Calculated properties

LiSbF<sub>6</sub> in R-3; r²SCAN; magnetic moment 0.00 μB per formula unit
CsTh3Sb4 in R-3m; r²SCAN; magnetic moment 0.00 μB per formula unit
Mg<sub>2</sub>Cu<sub>3</sub>Si in P6<sub>3</sub>/mmc; GGA-PBE; magnetic moment 0.00 μB per formula unit
CuMnOsO<sub>6</sub> in P-31c; r2SCAN+U; magnetic moment 4.00 μB per formula unit
NiFeCrSnO<sub>6</sub> in R3; r2SCANh; magnetic moment 0.00 μB per formula unit
LiFeCl<sub>4</sub> in I-4; HISS (remark: doubtful: it relaxed to a cell whose proportions differ from the given one's by over 8%; another spin order may be lower); magnetic moment 5.00 μB per formula unit
RbCr<sub>3</sub>NbO<sub>9</sub> in Pmn2<sub>1</sub>; r²SCAN (remark: another spin order may be lower); magnetic moment 6.01 μB per formula unit
Ti<sub>3</sub>AsSe<sub>2</sub> in P-6m2; r2SCAN+rVV10 (remark: the magnetic order is undecided); magnetic moment 0.51 μB per formula unit
Co6AlGaSi4 in P6/mmm; PBEsol+SOC (remark: doubtful; another spin order may be lower); magnetic moment 0.99 μB per formula unit
BaHgGeS4 in Ama2; r2SCAN+rVV10; magnetic moment 0.00 μB per formula unit
C<sub>8</sub>H<sub>20</sub>AsLiO<sub>4</sub> in C2/c; PBEsol+D3(BJ) (remark: another spin order may be lower); magnetic moment 2.00 μB per formula unit
CoNi in Pm-3m; HSE06; magnetic moment 2.79 μB per formula unit
CaTbGe<sub>3</sub> in Pmmn; r²SCAN (remark: 4f moments left out); magnetic moment 0.00 μB per formula unit
Hf4C3 in R-3m; r²SCAN; magnetic moment 0.00 μB per formula unit
FePb<sub>2</sub>TaO<sub>6</sub> in Fm-3m; GGA-PBEsol (remark: not the ground state); magnetic moment 5.0 μB per formula unit
Fe<sub>5</sub>Co<sub>3</sub>Pt<sub>2</sub> in P4/mmm; GGA-PBE (remark: another spin order may be lower); magnetic moment 20.33 μB per formula unit
CoO in R3m; r²SCAN; magnetic moment 0.00 μB per formula unit
YIrB in I4<sub>1</sub>md; r²SCAN; magnetic moment 0.00 μB per formula unit
MnFePdNi in P4mm; GGA-PBEsol (remark: another spin order may be lower); magnetic moment 7.39 μB per formula unit
1T-SiTe2 in P-3m1; vdW-DF3-opt2; magnetic moment 0.00 μB per formula unit
YCo4Sn3Sb9 in R3; r²SCAN; magnetic moment 0.00 μB per formula unit
BiVO4 in Pmn21; GGA-PBE; magnetic moment 0.00 μB per formula unit
FeRhPt in Cmcm; r²SCAN; magnetic moment 4.3 μB per formula unit
PbSi<sub>2</sub>O<sub>6</sub> in P-31m; PBE0; magnetic moment 0.00 μB per formula unit
Li<sub>2</sub>La<sub>2</sub>CS<sub>2</sub> in R-3m; GGA-PBE; magnetic moment 0.00 μB per formula unit
Li2NiIn in F-43m; GGA-PBE; magnetic moment 0.00 μB per formula unit
Sr<sub>2</sub>Cu<sub>2</sub>ZrSe<sub>5</sub> in C2/m; r2SCAN+rVV10; magnetic moment 0.00 μB per formula unit
RuFe<sub>2</sub>Pd in P4/mmm; GGA-PBEsol (remark: not the ground state); magnetic moment 6.89 μB per formula unit
Zn<sub>2</sub>PI in Pna2<sub>1</sub>; r2SCAN+rVV10; magnetic moment 0.00 μB per formula unit
K<sub>2</sub>PtH<sub>2</sub>F<sub>2</sub> in I4/mmm; r²SCAN; magnetic moment 0.00 μB per formula unit
Eu2Co2In in P4/mbm; PBE+U (remark: another spin order may be lower); magnetic moment 11.96 μB per formula unit
MnAu<sub>4</sub>Ag in P4/mmm; HSEsol (remark: not the ground state); magnetic moment 4.57 μB per formula unit